BiRhTe (#14)
functional: r2SCAN
mean atomic volume: 24.5 Å³ per atom

tetragonal rutile tin dioxide, Ga_Sn-Ga_Sn
functional: HSE06
remark: the host may rearrange around Ga_Sn–Ga_Sn(+1)
complex binding energy (energy released on pairing) for Ga_Sn× + Ga_Sn• ⇌ (Ga_Sn–Ga_Sn)•: 0.27 eV

CaSr₃Te₄ (#65)
functional: r²SCAN+rVV10
density-of-states mass of conduction electrons: 0.82 m_0
Nc at 300 K: 1.9e+19 cm⁻³
splitting between the lowest and second-lowest conduction bands: 0.01 eV
effective hole mass: 0.64 m_0
density of states effective mass of holes: 1.2 m_0
effective DOS Nv (T = 300 K): 3.3e+19 cm⁻³

CuPt₂Si (#12)
functional: PBEsol
D(E) averaged from about 0.2 eV below to about 0.2 eV above EF: 0.271 states/eV per atom

Imma SiB3(110) on P-4m2 InGaP2(100) [zincblende (110)]
functional: r²SCAN+rVV10 with HSE06 band edges
VBO (SiB₃ − InGaP₂): -0.369 eV
CBO (SiB₃ − InGaP₂): 0.0400 eV

Ir2SiO5 (P-1)
functional: HSE06
mean atomic volume: 10.8 Å³ per atom

Ir₂Mo₆N₃Os₇ (0001) surface (#189)
functional: r2SCAN
r²SCAN ΔE_ads(O): -1.33 eV
r²SCAN ΔE_ads(N): -1.44 eV
r2SCAN-calculated ΔΔE_ads(N − O): -0.12 eV

CoMgP₂Ru (#119)
functional: r2SCAN
electric field gradient Vzz at P: 1.48 ×10²¹ V/m²
electric field gradient asymmetry η at the phosphorus nucleus: 0.93

IrRu (#59)
functional: r2SCAN
interband contribution to ε2 at 0.5 eV: 82
interband contribution to ε2 at 0.75 eV: 51
interband contribution to ε2 at 1 eV: 36
interband contribution to ε2 at 1.25 eV: 43
interband contribution to ε2 at 1.5 eV: 41
interband contribution to ε2 at 2 eV: 40

BaCmSi₄N₇ (#186)
functional: r2SCAN
mean atomic volume: 12.4 Å³ per atom

Bi₂S₂Te (#160)
functional: r²SCAN+rVV10
hydrostatic pressure coefficient of the energy gap: -148 meV/GPa
calculated bandgap volume deformation potential αV: 4.63 eV
calculated volume deformation potential of the minimum direct band gap: 4.63 eV
hydrostatic bulk modulus: 31.2 GPa

AgCl₈Na₆ (#225)
functional: r2SCAN
σ_abs/V for a small spherical nanoparticle in water at λ = 400–700 nm: 6.6 μm²/μm³
σ_abs/V for a small spherical nanoparticle in water at λ = 700–1350 nm: 2.7 μm²/μm³

vanadium antimonate (VSbO₄) (#109), (100)-oriented surface, outermost layer O, subsurface VSbO₂, from the bulk band edges
functional: r2SCAN
surface EA: 5.23 eV

AgPt₂Zr (#139)
functional: HSE06
C13: 159.9 GPa
C33: 305.4 GPa
C44: 105.4 GPa
ν (Hill average): 0.314
isotropic aggregate VP: 4.580 km s⁻¹
polycrystalline shear wave velocity: 2.387 km s⁻¹

Cr₂MnNi₃O₂₄P₆ (#146)
functional: r²SCAN+U
Ni 3d PDOS per atom integrated over occupied states: 8.1
centre of gravity of the occupied Ni 3d states with respect to the top of the valence band: -2.75 eV
Mn 3d PDOS per atom integrated over occupied states: 4.8
centre of gravity of the occupied Mn 3d states with respect to the top of the valence band: -4.80 eV
Cr 3d PDOS per atom integrated over occupied states: 4.0
centre of gravity of the occupied Cr 3d states with respect to the top of the valence band: -2.87 eV

C₁₁H₁₁ClN₂Sn (#2)
functional: r²SCAN+rVV10
minimum hydrogen–carbon bond distance d_min: 1.08 Å
minimum nitrogen–carbon bond distance d_min: 1.34 Å
minimum C–C interatomic distance: 1.38 Å
minimum nitrogen–tin bond distance d_min: 2.17 Å
minimum tin–chlorine bond distance d_min: 2.51 Å

Ti2GaAl3 (Cmmm)
functional: r2SCAN
bulk elastic modulus: 117 GPa

Br₆In₃K₂Rb (#12)
functional: r²SCAN + spin-orbit coupling
spin splitting ΔEVB: 0.00 meV
spin-splitting coefficient αVB: 0.00 eV Å
energy separation of the spin-split conduction bands: 0.00 meV
spin-splitting coefficient α for conduction electrons: 0.00 eV Å

NiMn2O6 (C2/m)
functional: r²SCAN+U+rVV10
electron effective mass m*: 1.60 m_0

Li₄Se₄Th (#12)
functional: r2SCAN
density-of-states mass of conduction electrons: 2.4 m_0
Nc at 300 K: 9.1e+19 cm⁻³
splitting between the lowest and second-lowest conduction bands: 0.64 eV
effective hole mass: 1.3 m_0
density of states effective mass of holes: 4.6 m_0
effective DOS Nv (T = 300 K): 2.5e+20 cm⁻³

O₆PtSr₂Ti (#14)
functional: r²SCAN shifted to the HSE06 gap
refractive index extrapolated to infinite wavelength: 2.36
high-frequency dielectric constant: 5.57
index of refraction n for 589 nm light: 2.48
birefringence Δn at long wavelengths: 0.012
Δn at 589 nm: 0.013
direct-transition absorption onset at α = 1 × 10⁴ cm⁻¹: 2.84 eV

Cd₂SeTe₂Zn (#156), Br_Se (next to 3 Cd and 1 Zn), substituted fraction x = 1/6
functional: SCAN0
remark: doubtful: a missing or small moment may come from starting with too little spin, or none
net spin magnetisation per cell: 0.000 μB
maximum site-projected spin moment: 0.000 μB

ZrAs2O7 (P21/c)
functional: r2SCAN
energy above the ground-state hull: 0.0 meV atom⁻¹
cohesive energy of the solid: 5.18 eV/atom
mass per unit volume: 3.67 g/cm³

Sn3O4 (P21/c), N on O's site, site 4e at 0.1 0.2 0.72
functional: HSE06
remark: further charges may be stable
ZPL of the conduction-band-to-defect transition (initial charge state 0): 1.82 eV
relaxation energy for electron capture in charge state 0: 0.84 eV
average phonon energy for electron capture in charge state 0: 47 meV
Huang–Rhys factor S (lower bound, electron capture, q = 0): 18.0
classical energy barrier to non-radiative electron capture by the defect in charge state 0: 0.29 eV
Eem (radiative e⁻ capture, initial charge 0): 0.98 eV